Calculated properties

| Formula | Space group | Theory | Result |
|---|---|---|---|
| tetragonal SrAu3Zn | I4mm, tetragonal | DFT-r2SCAN | ΔE_hull 56 meV/atom; atomization energy per atom 3.26 eV atom⁻¹; density of states at the Fermi energy 0.38 per eV per atom; Sommerfeld parameter γ from the bare DOS at EF 4.50 mJ/(mol K²); density ρ 11.17 g/cc; spin-orbit-corrected formation energy per atom -0.543 eV atom⁻¹ |
| tetragonal BaFe2P2 | I4/mmm, tetragonal | DFT-r2SCAN | ΔE_hull 0.0 meV/atom; atomization energy per atom 4.44 eV atom⁻¹; density of states at the Fermi energy 0.13 per eV per atom; Sommerfeld parameter γ from the bare DOS at EF 1.50 mJ/(mol K²); density ρ 5.35 g/cc |
| triclinic NiPd7Cu4 | P-1, triclinic | DFT-r2SCAN | ΔE_hull 34 meV/atom; atomization energy per atom 4.13 eV atom⁻¹; density of states at the Fermi energy 0.57 per eV per atom; Sommerfeld parameter γ from the bare DOS at EF 16.1 mJ/(mol K²); density ρ 10.76 g/cc |
| GdCu2Si2 | I4/mmm | DFT-r2SCAN | ΔE_hull 0.0 meV/atom; atomization energy per atom 4.84 eV atom⁻¹; density of states at the Fermi energy 0.24 per eV per atom; Sommerfeld parameter γ from the bare DOS at EF 2.75 mJ/(mol K²); density ρ 7.17 g/cc |
| monoclinic AuBi3 | P21/m, monoclinic | r²SCAN+rVV10 | ΔE_hull 71 meV/atom; atomization energy per atom 2.79 eV atom⁻¹; density of states at the Fermi energy 0.42 per eV per atom; Sommerfeld parameter γ from the bare DOS at EF 3.96 mJ/(mol K²); density ρ 12 g/cc; spin-orbit-corrected formation energy per atom 0.079 eV atom⁻¹ |
| LiNp2VO8 | Cmmm | DFT-r2SCAN | ΔE_hull 148 meV/atom; atomization energy per atom 5.98 eV atom⁻¹; density of states at the Fermi energy 0.14 per eV per atom; Sommerfeld parameter γ from the bare DOS at EF 3.8 mJ/(mol K²); density ρ 7.53 g/cc; spin-orbit-corrected formation energy per atom -2.877 eV atom⁻¹ |
| orthorhombic Sr2MnScSe5 | Cmc21, orthorhombic | r²SCAN+rVV10 | ΔE_hull 58 meV/atom; atomization energy per atom 4.57 eV atom⁻¹; density of states at the Fermi energy 0.22 per eV per atom; Sommerfeld parameter γ from the bare DOS at EF 4.68 mJ/(mol K²); density ρ 4.86 g/cc |
| rhombohedral AgIn4SnS8 | R3m, rhombohedral | DFT-r2SCAN | ΔE_hull 36 meV/atom; atomization energy per atom 3.45 eV atom⁻¹; density of states at the Fermi energy 0.19 per eV per atom; Sommerfeld parameter γ from the bare DOS at EF 6.3 mJ/(mol K²); density ρ 4.78 g/cc; spin-orbit-corrected formation energy per atom -0.637 eV atom⁻¹ |
| trigonal ScGaI | P-3m1, trigonal | r²SCAN+rVV10 | ΔE_hull 0.0 meV/atom; atomization energy per atom 3.93 eV atom⁻¹; density of states at the Fermi energy 0.22 per eV per atom; Sommerfeld parameter γ from the bare DOS at EF 1.59 mJ/(mol K²); density ρ 5.19 g/cc; spin-orbit-corrected formation energy per atom -1.024 eV atom⁻¹ |
| Sc6MnRh5 | Immm | DFT-r2SCAN | ΔE_hull 31 meV/atom; atomization energy per atom 5.43 eV atom⁻¹; density of states at the Fermi energy 0.38 per eV per atom; Sommerfeld parameter γ from the bare DOS at EF 10.8 mJ/(mol K²); density ρ 6.83 g/cc |
| hexagonal CeCdTl | P63/mmc, hexagonal | DFT-r2SCAN | ΔE_hull 45 meV/atom; atomization energy per atom 2.77 eV atom⁻¹; density of states at the Fermi energy 0.53 per eV per atom; Sommerfeld parameter γ from the bare DOS at EF 3.75 mJ/(mol K²); density ρ 9.26 g/cc; spin-orbit-corrected formation energy per atom -0.430 eV atom⁻¹ |
| tetragonal ScAg2Au | I-4m2, tetragonal | DFT-r2SCAN | ΔE_hull 73 meV/atom; atomization energy per atom 3.69 eV atom⁻¹; density of states at the Fermi energy 0.44 per eV per atom; Sommerfeld parameter γ from the bare DOS at EF 4.16 mJ/(mol K²); density ρ 10.55 g/cc; spin-orbit-corrected formation energy per atom -0.400 eV atom⁻¹ |
| orthorhombic Nb5Rh6Ga | Immm, orthorhombic | DFT-r2SCAN | ΔE_hull 0.0 meV/atom; atomization energy per atom 6.18 eV atom⁻¹; density of states at the Fermi energy 0.48 per eV per atom; Sommerfeld parameter γ from the bare DOS at EF 13.6 mJ/(mol K²); density ρ 10.38 g/cc |
| tetragonal W4MoCr | P4/mmm, tetragonal | DFT-r2SCAN | ΔE_hull 86 meV/atom; atomization energy per atom 6.75 eV atom⁻¹; density of states at the Fermi energy 0.50 per eV per atom; Sommerfeld parameter γ from the bare DOS at EF 7.02 mJ/(mol K²); density ρ 16.13 g/cc; spin-orbit-corrected formation energy per atom 0.089 eV atom⁻¹ |
| YCuSn3 | Pbcm | DFT-r2SCAN | ΔE_hull 79 meV/atom; atomization energy per atom 3.89 eV atom⁻¹; density of states at the Fermi energy 0.45 per eV per atom; Sommerfeld parameter γ from the bare DOS at EF 5.25 mJ/(mol K²); density ρ 7.28 g/cc; spin-orbit-corrected formation energy per atom -0.329 eV atom⁻¹ |
| monoclinic Pd2Au3In2 | C2/m, monoclinic | DFT-r2SCAN | ΔE_hull 38 meV/atom; atomization energy per atom 3.64 eV atom⁻¹; density of states at the Fermi energy 0.28 per eV per atom; Sommerfeld parameter γ from the bare DOS at EF 4.69 mJ/(mol K²); density ρ 13.9 g/cc; spin-orbit-corrected formation energy per atom -0.318 eV atom⁻¹ |
| orthorhombic FeNi14Zn | Amm2, orthorhombic | DFT-r2SCAN | ΔE_hull 50 meV/atom; atomization energy per atom 4.47 eV atom⁻¹; density of states at the Fermi energy 1.05 per eV per atom; Sommerfeld parameter γ from the bare DOS at EF 39.7 mJ/(mol K²); density ρ 9.11 g/cc |
| tetragonal LaYGa2 | P4/mmm, tetragonal | DFT-r2SCAN | ΔE_hull 80 meV/atom; atomization energy per atom 4.08 eV atom⁻¹; density of states at the Fermi energy 0.48 per eV per atom; Sommerfeld parameter γ from the bare DOS at EF 4.48 mJ/(mol K²); density ρ 6.18 g/cc |
| SrRuPF | P4/nmm | DFT-r2SCAN | ΔE_hull 0.0 meV/atom; atomization energy per atom 5.35 eV atom⁻¹; density of states at the Fermi energy 0.24 per eV per atom; Sommerfeld parameter γ from the bare DOS at EF 2.24 mJ/(mol K²); density ρ 5.67 g/cc |
| Yb2BeSi3 | Fmmm | DFT-r2SCAN | ΔE_hull 0.0 meV/atom; atomization energy per atom 4.26 eV atom⁻¹; density of states at the Fermi energy 0.53 per eV per atom; Sommerfeld parameter γ from the bare DOS at EF 7.56 mJ/(mol K²); density ρ 6.77 g/cc; spin-orbit-corrected formation energy per atom -0.630 eV atom⁻¹ |
| Hf2TaNbC4 | P2/m | DFT-r2SCAN | ΔE_hull 0.0 meV/atom; atomization energy per atom 8.10 eV atom⁻¹; density of states at the Fermi energy 0.30 per eV per atom; Sommerfeld parameter γ from the bare DOS at EF 5.68 mJ/(mol K²); density ρ 11.97 g/cc; spin-orbit-corrected formation energy per atom -0.904 eV atom⁻¹ |
| SrMg3Au | P21/m | DFT-r2SCAN | ΔE_hull 63 meV/atom; atomization energy per atom 2.42 eV atom⁻¹; density of states at the Fermi energy 0.52 per eV per atom; Sommerfeld parameter γ from the bare DOS at EF 6.15 mJ/(mol K²); density ρ 4.64 g/cc; spin-orbit-corrected formation energy per atom -0.355 eV atom⁻¹ |
| ThPtAl | P-62m | DFT-r2SCAN | ΔE_hull 0.0 meV/atom; atomization energy per atom 6.23 eV atom⁻¹; density of states at the Fermi energy 0.33 per eV per atom; Sommerfeld parameter γ from the bare DOS at EF 2.31 mJ/(mol K²); density ρ 11.76 g/cc; spin-orbit-corrected formation energy per atom -1.168 eV atom⁻¹ |
| CaMnRuP2 | I-4m2 | DFT-r2SCAN | ΔE_hull 101 meV/atom; atomization energy per atom 4.58 eV atom⁻¹; density of states at the Fermi energy 0.39 per eV per atom; Sommerfeld parameter γ from the bare DOS at EF 4.55 mJ/(mol K²); density ρ 5.46 g/cc |